Crystal  Symmetry  Case  Method  Remark  Result  experiment
monoclinic BiSI  P21/m  -  r2SCAN+rVV10  -  hole mass (at 3° from [101]) 0.83 m_e; hole mass (along b) 1.9 m_e; hole mass (at 8° from [10−1]) 2.8 m_e  -
hexagonal AlScCO  P63mc  -  r2SCAN+rVV10  -  density 3.60 g/cm³; energy above competing phases -37 meV/atom; cohesive energy 6.59 eV/atom  -
Fm-3m CeO2(111) on C2/m Gd3BiO3(20-1)  -  -  r2SCAN+rVV10 with HSE06 band edges  4f levels left out  valence offset (film less substrate) -3.30 eV; conduction offset (film less substrate) -0.444 eV  -
orthorhombic MgNaRb2Cl5  Cmc21  -  r2SCAN+rVV10  -  energy above hull 73 meV/atom; cohesive energy 3.44 eV/atom; density 2.66 g/cm³  -
I4/mmm Pt2Si(112) on P63/mmc AuSn(10-11), fit 2  -  -  r2SCAN+rVV10  -  work of separation 1.95 J/m²; shortest distance across 2.42 Å; contact potential 0.689 eV  -
tetragonal Ti2MgO4  I41/a  -  r2SCAN+U  -  shear modulus 65.7 GPa; Young's modulus 174 GPa; Poisson ratio 0.32; density 3.89 g/cm³; hydrostatic bulk modulus 162 GPa; universal anisotropy index 0.33  Ti2MgO4 (spinel, Fd-3m): density 4.05 g/cm³ (pycnometry)
rhombohedral Zn3B2O6  R3c  start: HSE06  G0W0 from HSE06  -  least direct gap by G0W0 from HSE06 6.08 eV; excess of the least direct gap over the band gap by G0W0 from HSE06 0.00 eV  -
monoclinic GaAgTeS  Cc  evaluated at temperature T = 300 K  r2SCAN+rVV10  -  median free path (heat carriers) 14 nm; median speed (heat carriers) 1.5 km/s; median lifetime (heat carriers) 9.8 ps  -
TlBO2  R-3c  -  r2SCAN+rVV10  -  density 6.81 g/cm³; energy above competing phases 40 meV/atom; cohesive energy 5.53 eV/atom  -
cubic Ga6Pt7Sc4  Im-3m  -  r2SCAN  metallic, and in good metals electrons carry most of the heat  bulk over shear modulus 1.80; longitudinal sound speed 4.88 km/s; transverse sound speed 2.76 km/s; mean sound speed 3.07 km/s; Debye temperature 359 K; minimum lattice thermal conductivity 0.90 W/(m K)  -
tetragonal TiSe2  P42/mnm  -  LDA  -  lowest optical phonon at the zone centre (negative if imaginary) 30.43 cm⁻¹  -
monoclinic NaBr·2H2O  P21/c  Br_i center  r2SCAN+rVV10 with HSE06 band edges  -  zero phonon line (electron capture at charge 0) 3.64 eV; mean phonon energy (electron capture at charge 0) 68 meV; emission width at 300 K (electron capture at charge 0) 0.82 eV  -
tetragonal Sn2TiO4  P42/mbc  -  r2SCAN  -  mean Bader charge (Ti) 2.32 e; mean Bader charge (Sn) 1.41 e; mean Bader charge (O) -1.29 e  -
amorphous Hf37Al33Sc30 oxide  -  -  r2SCAN+rVV10  a learned potential made the glass  mean Born charge (Al) 2.92 e; mean Born charge (Hf) 4.80 e; mean Born charge (O) -2.29 e; mean Born charge (Sc) 3.70 e  -
SiSSe  C2/m  at 4 GPa  LDA  doubtful: it relaxed to a cell whose proportions differ from the given one's by over 8%; without LO-TO splitting  highest zone-center phonon frequency 583 cm⁻¹  -
rhombohedral ordered Ba0.8Ca0.2Cl2  R-3m  -  HSE06  -  calculated least direct gap 6.46 eV; calculated band gap with spin-orbit coupling 6.45 eV  -